At the r2SCANh level, PdIn14Ge6S28 [P-1] shows a unit cell volume of 1117 Å³, a number of formula units Z of 1 and a volume per atom of 22.80 Å³.
According to r2SCAN, PtSbS [Pmn21] has a unit cell volume (6 atoms) of 126.8 Å³ and a volume per atom of 21.13 Å³.
According to PBE, InTi4C2Sb [#187] has a unit-cell volume of 121.2 Å³ and a number of formula units Z of 1.
According to HSE06, MgCd3STe3 [R3m] has a unit-cell volume (hexagonal axes) of 775.6 Å³ and a number of atoms in the cell of 24.
At the RPBE level, Mg2ZrTiO6 [Amm2] shows a unit cell volume of 288.3 Å³ and a number of formula units Z of 2.
According to optPBE-vdW, RbCs3S2 [#115] has a volume of the conventional unit cell of 266.0 Å³, a number of formula units Z of 1 and a volume per atom of 44.33 Å³.
According to PET-OMAD-S (machine-learned potential), AlIn5N6 [#8] has a unit cell volume of 350.2 Å³ and a number of atoms in the cell of 24.
According to PET-MAD-S 1.6 (machine-learned potential), Sn4In [#68] has a unit cell volume (20 atoms) of 571.1 Å³ and a volume per atom of 28.56 Å³.
According to PBE, VTiO3 [#161] has a conventional cell volume (hexagonal axes, 30 atoms) of 315.8 Å³ and a volume per atom of 10.53 Å³.
At the PBEsol level, NiCuNaSe2 [#8] shows a unit cell volume (Z = 2) of 183.3 Å³.
According to vdW-DF2, caesium silver indium chloride double perovskite has a unit cell volume of 1266 Å³ and a number of formula units Z of 4.
At the PET-MAD-S 1.6 (machine-learned potential) level, ordered Ta0.5Nb0.5As0.5P0.5 [#44] shows a cell volume (8 atoms) of 133.2 Å³.